Compound	Space group	Case	Theory	Result
gold indium palladium antimonide AuIn₂Pd₂Sb	R3̄m	-	PET-OMAD-S (machine-learned potential)	elastic stiffness constant C44 21.91 GPa; ν (Hill average) 0.395; aggregate compressional wave velocity VP 3.560 km s⁻¹; transverse sound velocity vt of the polycrystalline aggregate 1.483 km s⁻¹; Debye temperature ΘD from the average sound velocity 184.1 K
HfZr5N6	P-62m	on the lattice of HfZr5O6	SevenNet-0 (machine-learned potential)	elastic stiffness constant C44 66.12 GPa; ν (Hill average) 0.364; aggregate compressional wave velocity VP 6.058 km s⁻¹; transverse sound velocity vt of the polycrystalline aggregate 2.802 km s⁻¹; Debye temperature ΘD from the average sound velocity 402.8 K
Ta7Cu6	R-3m	-	PET-OMat-S (machine-learned potential)	elastic stiffness constant C44 66.72 GPa; ν (Hill average) 0.331; aggregate compressional wave velocity VP 4.438 km s⁻¹; transverse sound velocity vt of the polycrystalline aggregate 2.232 km s⁻¹; Debye temperature ΘD from the average sound velocity 301.1 K
cesium rubidium silver arsenide CsRb₂Ag₃As₂	R3̄m	-	HSE06	elastic stiffness constant C44 11.69 GPa; excess enthalpy over a mechanical mixture of R3̄m Cs₃Ag₃As₂ and R3̄m Rb₃Ag₃As₂ -12.49 meV/atom; ν (Hill average) 0.304; aggregate compressional wave velocity VP 2.582 km s⁻¹; transverse sound velocity vt of the polycrystalline aggregate 1.370 km s⁻¹; Debye temperature ΘD from the average sound velocity 143.8 K
intermetallic Sc₃Cu₂Zn	P4/mmm	-	MACE-MPA-0 (machine-learned potential)	elastic stiffness constant C44 51.79 GPa; ν (Hill average) 0.250; aggregate compressional wave velocity VP 5.035 km s⁻¹; transverse sound velocity vt of the polycrystalline aggregate 2.905 km s⁻¹; Debye temperature ΘD from the average sound velocity 368.1 K
intermetallic PdAu₃Sn₆	P3m1	-	SevenNet-0 (machine-learned potential)	elastic stiffness constant C44 10.77 GPa; ν (Hill average) 0.436; aggregate compressional wave velocity VP 2.807 km s⁻¹; transverse sound velocity vt of the polycrystalline aggregate 0.948 km s⁻¹; Debye temperature ΘD from the average sound velocity 110.6 K
indium bismuth telluride In₂BiTe	P4/mmm	-	PET-OMat-S (machine-learned potential)	elastic stiffness constant C44 6.93 GPa; ν (Hill average) 0.329
InAl₄P₂As₃	I4̄m2	-	SevenNet-0 (machine-learned potential)	elastic stiffness constant C44 34.97 GPa; ν (Hill average) 0.311; empirical Vickers hardness estimate 4.661 GPa; aggregate compressional wave velocity VP 5.584 km s⁻¹; transverse sound velocity vt of the polycrystalline aggregate 2.922 km s⁻¹; Debye temperature ΘD from the average sound velocity 340.2 K
Y₂NBi	P4/nmm	-	PET-MAD-S 1.6 (machine-learned potential)	elastic stiffness constant C44 22.32 GPa; ν (Hill average) 0.335
intermetallic TiNi₂Au	P4/mmm	-	SevenNet-0 (machine-learned potential)	elastic stiffness constant C44 44.91 GPa; ν (Hill average) 0.368; aggregate compressional wave velocity VP 4.355 km s⁻¹; transverse sound velocity vt of the polycrystalline aggregate 1.990 km s⁻¹; Debye temperature ΘD from the average sound velocity 280.1 K
intermetallic Co₂AgGa₂	P3̄m1	-	PET-OMat-S (machine-learned potential)	elastic stiffness constant C44 26.85 GPa; ν (Hill average) 0.367; aggregate compressional wave velocity VP 4.422 km s⁻¹; transverse sound velocity vt of the polycrystalline aggregate 2.030 km s⁻¹; Debye temperature ΘD from the average sound velocity 276.6 K
BaPtGaGe2	I4mm	-	MACE-MPA-0 (machine-learned potential)	elastic stiffness constant C44 40.15 GPa; highest phonon frequency at q = 0 for the cell used in the calculation 174.3 cm-1; ν (Hill average) 0.294; aggregate compressional wave velocity VP 3.702 km s⁻¹; transverse sound velocity vt of the polycrystalline aggregate 1.999 km s⁻¹; Debye temperature ΘD from the average sound velocity 236.2 K
Ga₂AlBAs₄	I4̄2m	-	PET-OMAD-S (machine-learned potential)	elastic stiffness constant C44 57.88 GPa; ν (Hill average) 0.246; empirical Vickers hardness estimate 7.118 GPa; aggregate compressional wave velocity VP 5.333 km s⁻¹; transverse sound velocity vt of the polycrystalline aggregate 3.095 km s⁻¹; Debye temperature ΘD from the average sound velocity 376.0 K
InPbSb	R3m	-	PET-OMAD-S (machine-learned potential)	elastic stiffness constant C44 23.51 GPa; ν (Hill average) 0.330; aggregate compressional wave velocity VP 2.593 km s⁻¹; transverse sound velocity vt of the polycrystalline aggregate 1.306 km s⁻¹; Debye temperature ΘD from the average sound velocity 139.5 K
Mg₂Zn₃STe₄	R3m	-	PET-OMAD-S+D3(BJ) (machine-learned potential)	elastic stiffness constant C44 12.62 GPa; ν (Hill average) 0.344; aggregate compressional wave velocity VP 3.843 km s⁻¹; transverse sound velocity vt of the polycrystalline aggregate 1.876 km s⁻¹; Debye temperature ΘD from the average sound velocity 209.1 K
mercury beryllium sulfide HgBe₄S₅	I4̄m2	-	PET-MAD-S 1.6+D3(BJ) (machine-learned potential)	elastic stiffness constant C44 38.65 GPa; ν (Hill average) 0.296; aggregate compressional wave velocity VP 5.966 km s⁻¹; transverse sound velocity vt of the polycrystalline aggregate 3.210 km s⁻¹; Debye temperature ΘD from the average sound velocity 422.7 K
MoCo2Pt	I4/mmm	-	MACE-MPA-0 (machine-learned potential)	elastic stiffness constant C44 177.2 GPa; ν (Hill average) 0.287; aggregate compressional wave velocity VP 5.856 km s⁻¹; transverse sound velocity vt of the polycrystalline aggregate 3.200 km s⁻¹; Debye temperature ΘD from the average sound velocity 452.3 K
Mg₂Pb₃S₄Se	R3̄m	-	PET-MAD-S 1.6 (machine-learned potential)	elastic stiffness constant C44 41.56 GPa; ν (Hill average) 0.273; aggregate compressional wave velocity VP 4.093 km s⁻¹; transverse sound velocity vt of the polycrystalline aggregate 2.289 km s⁻¹; Debye temperature ΘD from the average sound velocity 264.9 K